DFT-PBE gives CsTl2MnS4 in Amm2 a unit cell volume (32 atoms) of 1001 Å³.